## Hf2Ag in I4/mmm
r2SCAN+rVV10 results
density: 12.74 g/cm³
energy relative to competing phases: -30 meV per atom
E_coh: 5.62 eV per atom
N(E_F): 0.37 per eV per atom

## Ru3Nb3Sb2As in P3m1
r²SCAN results
density: 8.83 g/cm³
energy relative to competing phases: 15 meV per atom
E_coh: 5.67 eV per atom

## ZrIr2Zn in Fm-3m
GGA-PBEsol results
density: 14.57 g/cm³
mean nearest-neighbour (NN) spacing: 2.715 Å
lattice constant a: 6.271 Å
Ir-site bond length averaged over the 8 nearest neighbours: 2.715 Å

## TiH in Fm-3m
r²SCAN results
density: 4.07 g/cm³
energy relative to competing phases: 59 meV per atom
E_coh: 3.87 eV per atom
N(E_F): 0.78 per eV per atom

## BaLaMgTaO6 in F-43m
r²SCAN results
density: 7.36 g/cm³
energy relative to competing phases: 57 meV per atom
E_coh: 6.60 eV per atom

## Th2CrN3 in Immm
r2SCAN+rVV10 results
density: 10.63 g/cm³
energy relative to competing phases: -98 meV per atom
E_coh: 6.82 eV per atom
N(E_F): 0.12 per eV per atom
lab value: density 10.623 g/cm³ (U2CrN3 type, X-ray density)

## YBa2Ag5S6 in C2/m
r²SCAN results
density: 5.58 g/cm³
energy relative to competing phases: -16 meV per atom
E_coh: 4.12 eV per atom

## Li2NdGa in Fm-3m
r²SCAN results
density: 4.94 g/cm³
N(E_F): 0.181 per eV per atom

## LiNa3 in Fm-3m
GGA-PBEsol results
density: 0.975 g/cm³
mean nearest-neighbour (NN) spacing: 3.475 Å
lattice constant a: 8.026 Å
Li–neighbour distance averaged over the 8 closest atoms: 3.475 Å
Na–neighbour distance averaged over the 8 closest atoms: 3.475 Å

## RbLaFe4As4 in P4/mmm
r²SCAN results
density: 5.95 g/cm³
E_coh: 4.04 eV per atom
N(E_F): 0.29 per eV per atom

## Pt5Gd in P6/mmm
GGA-PBE results
density: 16.90 g/cm³
energy relative to competing phases: -55 meV per atom
E_coh: 5.92 eV per atom
N(E_F): 0.73 per eV per atom

## rhombohedral VI3 in R-3
r2SCAN+rVV10 results
density: 5.23 g/cm³
E_coh: 3.02 eV per atom
lab value: density 5.21 g/cm³ (rhombohedral)

## K4BrF3 in Pm-3m
GGA-PBEsol results
density: 2.485 g/cm³
mean nearest-neighbour (NN) spacing: 2.904 Å
lattice constant a: 5.808 Å
F–neighbour distance averaged over the 6 closest atoms: 2.904 Å
Br–neighbour distance averaged over the 6 closest atoms: 2.904 Å

## OsGdH4 in C222_1
r²SCAN results
density: 10.53 g/cm³
energy relative to competing phases: 64 meV per atom
E_coh: 4.02 eV per atom
N(E_F): 0.11 per eV per atom

## wurtzite MgS
r²SCAN results
density: 2.06 g/cm³
energy relative to competing phases: 24 meV per atom
lab value: MgS (cubic, Fm-3m): density 2.68 g/cm³ (298 K)

## CoK2I4 in P2_1
r2SCAN+U+rVV10 results
density: 3.84 g/cm³
energy relative to competing phases: -10 meV per atom

## Mn3In in I4/mmm
r²SCAN results
density: 6.97 g/cm³
energy relative to competing phases: -14 meV per atom
E_coh: 3.06 eV per atom
N(E_F): 0.55 per eV per atom

## Ba2CuO2Br in R-3m
r²SCAN results
density: 4.77 g/cm³
energy relative to competing phases: -33 meV per atom
E_coh: 4.76 eV per atom

## NaBaSb in P63/mmc
GGA-PBE results
density: 4.40 g/cm³
energy relative to competing phases: 44 meV per atom
E_coh: 2.72 eV per atom

## MoKF4 in Cmcm
r²SCAN results
density: 3.46 g/cm³
energy relative to competing phases: 23 meV per atom
E_coh: 4.46 eV per atom

## Ni4Fe8Ce in C2/m
r²SCAN results
density: 8.12 g/cm³
energy relative to competing phases: 54 meV per atom
E_coh: 4.69 eV per atom
N(E_F): 0.58 per eV per atom

## FeMnMgO4 in Imma
r2SCAN+U results
density: 4.35 g/cm³
energy relative to competing phases: 45 meV per atom

## CsNa5S3 in P4/nmm
r²SCAN results
density: 2.50 g/cm³
energy relative to competing phases: 4 meV per atom
E_coh: 2.93 eV per atom

## rock-salt SrSe in Fm-3m, -2.4% biaxial strain in the (001) plane
GGA-PBEsol results
density: 4.838 g/cm³
mean nearest-neighbour (NN) spacing: 3.026 Å
minimum first-shell coordination distance d_min of Se: 3.026 Å
d_max from Se to its first coordination shell: 3.122 Å
(001) out-of-plane strain: 0.677 %
lab value: unstrained SrSe (Fm-3m): density 4.54 g/cm³

## PdSe6Cl2 in P2_1/c
r2SCAN+rVV10 results
density: 4.64 g/cm³
energy relative to competing phases: 7 meV per atom
E_coh: 2.86 eV per atom

## CrHfN2 in R-3m
r²SCAN results
density: 10.52 g/cm³
E_coh: 6.18 eV per atom
N(E_F): 0.22 per eV per atom

## monoclinic double perovskite NbYSr2O6
r²SCAN results
density: 5.34 g/cm³
energy relative to competing phases: -34 meV per atom
E_coh: 6.51 eV per atom

## MgAu2O4 in P-42c
r²SCAN results
density: 8.42 g/cm³
E_coh: 3.67 eV per atom

## SrPbS2 in I41/amd
r2SCAN+rVV10 results
density: 5.57 g/cm³
energy relative to competing phases: 7 meV per atom
E_coh: 4.38 eV per atom

## VBiO4 in P2_1/m, without spin polarization
GGA-PBE results
density: 6.41 g/cm³
E_coh: 5.29 eV per atom
lab value: VBiO4 (pucherite, Pbcn): density 6.63 g/cm³ (calculated from unit cell, X-ray)

## FeZrSi in Pnma, without spin polarization
r²SCAN results
density: 6.58 g/cm³
E_coh: 5.63 eV per atom
N(E_F): 0.325 per eV per atom

## NbI2Br2 in P-1
r2SCAN+D4 results
density: 4.97 g/cm³
energy relative to competing phases: 26 meV per atom